Calculated properties

Ge2Sb2Te5 (Cm); SevenNet-0 (machine-learned potential); unit cell volume (Z = 2): 587.1 Å³; volume per atom: 32.62 Å³
Rb2SnH5F (I4mm, no. 107); HSE06 hybrid DFT; volume of the unit cell (Z = 2): 324.1 Å³; volume per atom: 18.00 Å³
GeSb4S7 (P-3m1); rev-vdW-DF2; cell volume (Z = 1): 282.3 Å³
AcOF (actinium oxyfluoride) (F-43m, no. 216); r2SCAN meta-GGA; cell volume V (12 atoms): 211.1 Å³
zinc-blende CdS (F-43m); r2SCAN meta-GGA; unit cell volume (Z = 4): 203.7 Å³
CdHgZnSe3 (P3m1, no. 156); PBEsol+D3(BJ); unit-cell volume (Z = 1): 153.5 Å³; volume per atom: 25.58 Å³
thortveitite-type Mg2As2O7 (C2/m); DFT (PBEsol); unit cell volume (22 atoms): 260.8 Å³; volume per atom: 11.85 Å³
Hg2GeSe4 (I-4, no. 82); DFT-LDA; unit cell volume: 352.5 Å³; number of formula units Z: 2
CoPd3Si8 (Pm-3m, no. 221); SevenNet-0 (machine-learned potential); cell volume V (12 atoms): 186.6 Å³
Ti4AgAu (P4/mmm); r2SCAN meta-GGA; unit cell volume: 102.2 Å³; number of atoms in the cell: 6; volume per atom: 17.03 Å³
In4AlAsP4 (R3m, no. 160); r2SCAN meta-GGA; unit-cell volume (hexagonal axes, 30 atoms): 755.1 Å³; volume per atom: 25.17 Å³
SnGeSTe (R3m, no. 160); DFT (PBEsol); volume of the conventional unit cell (hexagonal axes): 300.6 Å³; number of formula units Z: 3; volume per atom: 25.05 Å³
GePb5C2 (P3m1, no. 156); TM; cell volume V: 202.1 Å³; number of atoms in the cell: 8
Ba4Cu4TeSSe4 (P-1, no. 2); r2SCAN meta-GGA; unit-cell volume: 362.0 Å³; number of formula units Z: 1; volume per atom: 25.86 Å³
MgZnAsI (P-3m1, no. 164); r2SCAN meta-GGA; unit cell volume: 201.5 Å³; number of atoms in the cell: 8
AgGa4P3Se2 (C2, no. 5); r2SCAN+rVV10; cell volume: 1737 Å³; number of atoms in the cell: 80
CaF2-type nickel disilicide; DFT (PBEsol); unit cell volume (12 atoms): 156.5 Å³
UNi2As2 (P4/nmm); r2SCAN meta-GGA; unit cell volume (10 atoms): 161.7 Å³
Fr2KBiF6 (Fm-3m, no. 225); r2SCAN meta-GGA; conventional cell volume (40 atoms): 898.8 Å³
AlB2As3 (Cmcm, no. 63); rev-vdW-DF2; volume of the unit cell (24 atoms): 486.4 Å³
RbCeS2 (R-3m, no. 166); DFT (PBEsol); unit cell volume (hexagonal axes, 12 atoms): 340.4 Å³; volume per atom: 28.37 Å³
Sr3GaP3 (Pnma, no. 62); r2SCAN+rVV10; unit cell volume (28 atoms): 728.3 Å³
AuAlS2 (Pccm); r2SCAN+D3(BJ); unit cell volume: 175.9 Å³; number of atoms in the cell: 8
Sr2Ir2Al7Cd (P2/m, no. 10); HSE06 hybrid DFT; unit-cell volume (12 atoms): 245.8 Å³
KSr5Mn6O18 (P6_3/mcm, no. 193); r2SCAN+U; unit-cell volume (Z = 2): 706.8 Å³; volume per atom: 11.78 Å³
Pt5PdS12 (C2/m, no. 12); r2SCAN+D3(BJ); volume of the conventional unit cell: 686.8 Å³; number of formula units Z: 2
Hg4SSe2Te (R3m, no. 160); MS1; unit-cell volume (hexagonal axes): 718.4 Å³; number of formula units Z: 3
Mg4Cd8Zn4Te15Se (P1, no. 1); HSEsol; volume of the unit cell: 1014 Å³; number of atoms in the cell: 32
Ta5Si8 (I4/mcm, no. 140); r2SCAN meta-GGA; unit cell volume (Z = 4): 775.3 Å³
KMoBr6 (R-3m); DFT (PBEsol); volume of the conventional unit cell (hexagonal axes): 736.8 Å³; number of atoms in the cell: 24
Fe4RuIr5 (P4/mmm, no. 123); r2SCAN meta-GGA; volume of the unit cell (10 atoms): 133.7 Å³; volume per atom: 13.37 Å³
Al2Cu3Ge (R-3m, no. 166); DFT (PBEsol); volume of the conventional unit cell (hexagonal axes, 18 atoms): 246.5 Å³; volume per atom: 13.69 Å³